Computed values

crystal  symmetry  case  functional  remark  result
Ra3MnO5  I4/mcm, No. 140  -  r²SCAN+U  -  nearest neighbours (Mn–O) 1.78 Å; nearest neighbours (Ra–O) 2.74 Å
ordered In0.5Ga0.5As  P3m1, No. 156  (1,1) superlattice  HSE06  -  volume 26 Å³ per atom
TaMoCo4  F-43m, No. 216  -  r²SCAN  -  absorption of a small sphere in water (400 to 700 nm) 10 μm²/μm³; absorption of a small sphere in water (700 to 1350 nm) 3.8 μm²/μm³
NiO  R3m, No. 160  -  PBEsol+DMFT  -  largest lasting moment of a d shell in the paramagnet 1.895 μB; largest instantaneous moment of a d shell 1.926 μB
BaZnSi  P6_3/mmc, No. 194  -  r²SCAN  doubtful  phonon-limited resistivity at 300 K 61 μΩ cm
Rb3InP2  P-1, No. 2  -  HSE06  -  calculated least direct gap 1.15 eV; calculated band gap with spin-orbit coupling 1.15 eV
Sc40O60 glass (at.%)  -  aluminum substitutional on scandium, site-averaged  r²SCAN  the same calculation in HSE06 failed its lab check; a learned potential made the glass  transition level above valence band (+1/0) 0.31 eV; transition level above valence band (0/-1) 4.13 eV
YAgSeS  P3m1, No. 156  -  PBEsol  -  lowest optical phonon at the zone centre (negative if imaginary) 15.58 cm⁻¹
CdHgZn3Te5  R3m  -  PBEsol  -  formation energy -0.3 eV per atom
Na3GaS3  P2_1/c, No. 14  T = 300 K  r²SCAN  -  lattice thermal conductivity (a) 0.72 W/(m K); lattice thermal conductivity (b) 0.77 W/(m K); lattice thermal conductivity (c) 0.72 W/(m K)
TiAu9  C2/m, No. 12  -  r²SCAN  -  interband ε2 (0.5 eV) 76; interband ε2 (0.75 eV) 60; interband ε2 (1 eV) 46; interband ε2 (1.25 eV) 40; interband ε2 (1.5 eV) 45; interband ε2 (2 eV) 29
ReCo2(210) surface  Fd-3m, No. 227  -  r²SCAN  -  surface energy 3.1 J/m²
Sr3NiPtO6  R-3c, No. 167  -  r²SCAN+U shifted to the HSE06 gap  -  onset of direct absorption at 1 per μm 4.36 eV; calculated onset above band gap 0.17 eV; onset of direct absorption at 10 per μm 4.90 eV; direct absorption at 589 nm 0.00 per μm; efficiency of an ideal solar cell 0.5 μm thick by direct absorption 0.0 %
Ir5In2Sn5  I4mm, No. 107  -  r²SCAN  -  states at Fermi level with spin-orbit coupling 0.47 per eV per atom
CoPS  Pmn21  -  r²SCAN  -  bulk over shear modulus 1.25; longitudinal sound speed 8.08 km/s; transverse sound speed 5.03 km/s; mean sound speed 5.54 km/s; Debye temperature 694 K; minimum lattice thermal conductivity 1.8 W/(m K)
Ba2Cu3Si5  Ibam, No. 72  -  r²SCAN  -  states at the Fermi level per eV per atom of its element (Ba 5d) 0.21; states at the Fermi level per eV per atom of its element (Cu 3d) 0.066; states at the Fermi level per eV per atom of its element (Si 3p) 0.21